Simulation summary

1. monoclinic Pt₂SeTe₃Y₆ [#12]: r2SCAN+rVV10 energy above hull 29 meV/atom, cohesive energy 5.62 eV/atom, states at Fermi level 0.50 per eV per atom, unenhanced Sommerfeld coefficient 14.0 mJ/(mol K²), density 7.12 g/cm³, formation energy with spin-orbit coupling -1.576 eV/atom
2. orthorhombic ordered Ti₃In₀.₂₅Ga₀.₇₅ [#47]: r²SCAN energy above hull 18 meV/atom, cohesive energy 4.49 eV/atom, states at Fermi level 0.91 per eV per atom, unenhanced Sommerfeld coefficient 8.52 mJ/(mol K²), density 5.57 g/cm³
3. GdAsS [Pnma]: r²SCAN energy above hull 0.0 meV/atom, cohesive energy 5.06 eV/atom, states at Fermi level 0.002 per eV per atom, unenhanced Sommerfeld coefficient 0.012 mJ/(mol K²), density 6.85 g/cm³
4. Ni2In-type CoMnSi [#194]: r²SCAN energy above hull 90 meV/atom, cohesive energy 4.58 eV/atom, states at Fermi level 0.41 per eV per atom, unenhanced Sommerfeld coefficient 2.88 mJ/(mol K²), density 6.77 g/cm³
5. K3CeNp3S8 [R-3m]: r2SCAN+rVV10 energy above hull 25 meV/atom, cohesive energy 5.07 eV/atom, states at Fermi level 0.56 per eV per atom, unenhanced Sommerfeld coefficient 19.8 mJ/(mol K²), density 4.77 g/cm³, formation energy with spin-orbit coupling -1.912 eV/atom
6. cubic La₄Te₃ [#220]: r2SCAN+rVV10 energy above hull 31 meV/atom, cohesive energy 5.04 eV/atom, states at Fermi level 0.33 per eV per atom, unenhanced Sommerfeld coefficient 5.46 mJ/(mol K²), density 7.06 g/cm³, formation energy with spin-orbit coupling -1.547 eV/atom
7. rhombohedral Al₃MnTa₂ [#166]: r²SCAN energy above hull 0.0 meV/atom, cohesive energy 5.35 eV/atom, states at Fermi level 0.50 per eV per atom, unenhanced Sommerfeld coefficient 7.02 mJ/(mol K²), density 9.05 g/cm³, formation energy with spin-orbit coupling -0.368 eV/atom
8. MgHfRh2Ga2 [P-3m1]: r²SCAN energy above hull 101 meV/atom, cohesive energy 4.75 eV/atom, states at Fermi level 0.53 per eV per atom, unenhanced Sommerfeld coefficient 7.50 mJ/(mol K²), density 9.46 g/cm³, formation energy with spin-orbit coupling -0.646 eV/atom
9. hexagonal B₈Fe₆V₇ [#175]: r²SCAN energy above hull 101 meV/atom, cohesive energy 5.79 eV/atom, states at Fermi level 0.42 per eV per atom, unenhanced Sommerfeld coefficient 20.8 mJ/(mol K²), density 6.65 g/cm³
10. tetragonal AgAl₂Te₄ [#111]: r2SCAN+rVV10 energy above hull 49 meV/atom, cohesive energy 3.32 eV/atom, states at Fermi level 0.45 per eV per atom, unenhanced Sommerfeld coefficient 7.42 mJ/(mol K²), density 5.12 g/cm³, formation energy with spin-orbit coupling -0.364 eV/atom
11. cubic Co₄FeHf [#216]: r²SCAN energy above hull 63 meV/atom, cohesive energy 5.16 eV/atom, states at Fermi level 0.64 per eV per atom, unenhanced Sommerfeld coefficient 9.06 mJ/(mol K²), density 10.34 g/cm³, formation energy with spin-orbit coupling -0.172 eV/atom
12. tetragonal Ir₂PdY₃ [#123]: r²SCAN energy above hull 13 meV/atom, cohesive energy 6.01 eV/atom, states at Fermi level 0.38 per eV per atom, unenhanced Sommerfeld coefficient 5.34 mJ/(mol K²), density 10.25 g/cm³, formation energy with spin-orbit coupling -0.871 eV/atom
13. trigonal Am₂ClO₂ [#164]: r²SCAN energy above hull 0.0 meV/atom, cohesive energy 5.34 eV/atom, states at Fermi level 1.15 per eV per atom, unenhanced Sommerfeld coefficient 13.55 mJ/(mol K²), density 9.44 g/cm³, formation energy with spin-orbit coupling -3.059 eV/atom
14. tetragonal Ga₂NiRhY [#119]: r²SCAN energy above hull 39 meV/atom, cohesive energy 4.70 eV/atom, states at Fermi level 0.46 per eV per atom, unenhanced Sommerfeld coefficient 5.40 mJ/(mol K²), density 7.69 g/cm³
15. hexagonal CaGa₄Pt₆ [#187]: r²SCAN energy above hull 0.0 meV/atom, cohesive energy 5.13 eV/atom, states at Fermi level 0.32 per eV per atom, unenhanced Sommerfeld coefficient 8.1 mJ/(mol K²), density 13.7 g/cm³, formation energy with spin-orbit coupling -0.774 eV/atom
16. cubic CMg₂₃Y₆ [#225]: r²SCAN energy above hull 0.0 meV/atom, cohesive energy 2.51 eV/atom, states at Fermi level 0.57 per eV per atom, unenhanced Sommerfeld coefficient 40.5 mJ/(mol K²), density 2.57 g/cm³
17. monoclinic Al₃Au₉Sr₂ [#15]: r²SCAN energy above hull 2 meV/atom, cohesive energy 3.80 eV/atom, states at Fermi level 0.34 per eV per atom, unenhanced Sommerfeld coefficient 11.2 mJ/(mol K²), density 12.25 g/cm³, formation energy with spin-orbit coupling -0.578 eV/atom
18. monoclinic Ag₂In₃Sn₄ [#12]: r²SCAN energy above hull 105 meV/atom, cohesive energy 2.82 eV/atom, states at Fermi level 0.44 per eV per atom, unenhanced Sommerfeld coefficient 9.36 mJ/(mol K²), density 7.57 g/cm³, formation energy with spin-orbit coupling 0.070 eV/atom
19. orthorhombic CrInMnSe₃ [#63]: r²SCAN energy above hull 105 meV/atom, cohesive energy 3.47 eV/atom, states at Fermi level 0.18 per eV per atom, unenhanced Sommerfeld coefficient 2.46 mJ/(mol K²), density 5.81 g/cm³
20. Mg3Pt12Ga [P4/mmm]: r²SCAN energy above hull 5 meV/atom, cohesive energy 5.34 eV/atom, states at Fermi level 0.83 per eV per atom, unenhanced Sommerfeld coefficient 31.2 mJ/(mol K²), density 17.08 g/cm³, formation energy with spin-orbit coupling -0.553 eV/atom
21. YMn4Fe8 [I4/mmm]: r²SCAN energy above hull 182 meV/atom, cohesive energy 4.04 eV/atom, states at Fermi level 0.76 per eV per atom, unenhanced Sommerfeld coefficient 23.1 mJ/(mol K²), density 7.12 g/cm³
22. tetragonal ordered MgIn₀.₂Ga₀.₈ [#123]: r²SCAN energy above hull 52 meV/atom, cohesive energy 2.34 eV/atom, states at Fermi level 0.34 per eV per atom, unenhanced Sommerfeld coefficient 1.62 mJ/(mol K²), density 4.39 g/cm³
23. tetragonal GaSbTi [#129]: r²SCAN energy above hull 127 meV/atom, cohesive energy 3.70 eV/atom, states at Fermi level 0.71 per eV per atom, unenhanced Sommerfeld coefficient 5.01 mJ/(mol K²), density 6.88 g/cm³, formation energy with spin-orbit coupling -0.344 eV/atom
24. tetragonal In₅Mg₈Ni [#82]: r²SCAN energy above hull 89 meV/atom, cohesive energy 2.23 eV/atom, states at Fermi level 0.31 per eV per atom, unenhanced Sommerfeld coefficient 10.4 mJ/(mol K²), density 4.36 g/cm³